With r2SCAN+rVV10, we obtain for AuSnF6 (P-1, #2) a Neel temperature of 8.2 K, a mean field temperature of 14 K, a Curie Weiss temperature of -12 K, a magnon bandwidth of 8.1 meV, a fastest magnon speed of 5.3 km/s and a slowest magnon speed of 1.0 km/s.
With r2SCAN+rVV10, we obtain for K2ReCl5F (I4mm, #107) a Neel temperature of 14 K, a mean field temperature of 35 K, a Curie Weiss temperature of -74 K, a magnon bandwidth of 9.4 meV and a fastest magnon speed of 6.9 km/s.
With r²SCAN, we obtain for La3NiFeS7 (P6_3, #173) a Neel temperature of 124 K, a Curie Weiss temperature of -126 K and a fastest magnon speed of 11 km/s.
With r²SCAN, we obtain for Ag5(BF4)2F4 (P-1, #2) a Neel temperature of 9.1 K, a mean field temperature of 17 K, a Curie Weiss temperature of -14 K, a magnon bandwidth of 9.3 meV, a fastest magnon speed of 7.3 km/s and a slowest magnon speed of 0.81 km/s.
With r²SCAN, we obtain for NiRhNbO6 (P4_2nm, #102) a Neel temperature of 270 K, a mean field temperature of 346 K, a magnon bandwidth of 155 meV, a fastest magnon speed of 34 km/s and a slowest magnon speed of 24 km/s.
Calculations on Li4CuTaO6 (C2, #5) with r²SCAN yield a Neel temperature of 39 K, a mean field temperature of 50 K, a Curie Weiss temperature of 14 K, a magnon bandwidth of 17 meV, a fastest magnon speed of 4.7 km/s and a slowest magnon speed of 2.4 km/s.
With r²SCAN, we obtain for RhGeO4 (Cmmm) a Neel temperature of 75 K, a mean field temperature of 223 K, a Curie Weiss temperature of 173 K, a magnon bandwidth of 292 meV and a fastest magnon speed of 20 km/s.
Calculations on Ba2Fe3O8 (P-1, #2) with r²SCAN yield a Neel temperature of 247 K and a Curie Weiss temperature of -627 K.
With r2SCAN+rVV10, we obtain for Fr2NbBr4Cl2 (I4/mmm, #139) a Neel temperature of 6.6 K, a mean field temperature of 16 K, a Curie Weiss temperature of -15 K, a magnon bandwidth of 8.4 meV and a fastest magnon speed of 6.8 km/s.
As measured, CsCoF3 (R-3m) has a Néel temperature of 8 K and a Curie-Weiss temperature of -62 K. With r2SCAN+U, we obtain for CsCoF3 (C2/m) a Neel temperature of 55 K, a mean field temperature of 97 K, a Curie Weiss temperature of -25 K, a magnon bandwidth of 21 meV and a fastest magnon speed of 2.9 km/s.
Calculations on Na4CoO3 (Cc) with r2SCAN+U yield a Neel temperature of 5.6 K, a mean field temperature of 17 K, a Curie Weiss temperature of -5.4 K, a magnon bandwidth of 4.3 meV, a fastest magnon speed of 1.3 km/s and a slowest magnon speed of 0.27 km/s.
Calculations on V6PtGa5 (Immm) with r²SCAN (remark: The state that began with all its spins parallel has lost its moments, and lies 138 meV per spin above this order in r2SCAN, which is far less than parallel spins do in the model. So its spins don't follow the model, and none of these values can be relied on) yield a Neel temperature of 1390 K, a mean field temperature of 1900 K, a Curie Weiss temperature of -1700 K, a magnon bandwidth of 672 meV, a fastest magnon speed of 190 km/s and a slowest magnon speed of 140 km/s.
With r²SCAN, we obtain for Tl2MnGaO6 (P1, #1) a Neel temperature of 26 K, a mean field temperature of 36 K, a Curie Weiss temperature of 10 K, a magnon bandwidth of 7.6 meV, a fastest magnon speed of 1.8 km/s and a slowest magnon speed of 0.83 km/s.
With r2SCAN+U, we obtain for BiCrO4 (Cmmm, #65) a Neel temperature of 25 K, a mean field temperature of 47 K, a Curie Weiss temperature of -10 K, a magnon bandwidth of 19 meV, a fastest magnon speed of 3.5 km/s and a slowest magnon speed of 1.4 km/s.
Calculations on MoO(OH) (P2_1/m, #11) with r2SCAN+U+rVV10 yield a Neel temperature of 116 K, a mean field temperature of 234 K, a Curie Weiss temperature of -285 K, a magnon bandwidth of 43 meV, a fastest magnon speed of 18 km/s and a slowest magnon speed of 3.2 km/s.
As measured, CoCrO4 (phase not stated) has a Néel temperature of 14 K. With r2SCAN+U, we obtain for CoCrO4 (Cmcm, #63) a Neel temperature of 10 K, a mean field temperature of 35 K, a Curie Weiss temperature of -11 K, a magnon bandwidth of 6.6 meV and a fastest magnon speed of 2.2 km/s.
Calculations on Gd2MgPtO6 (P2_1/c, #14) with r²SCAN yield a Neel temperature of 3.6 K, a mean field temperature of 5.2 K, a Curie Weiss temperature of -5.4 K, a magnon bandwidth of 0.41 meV and a fastest magnon speed of 0.14 km/s.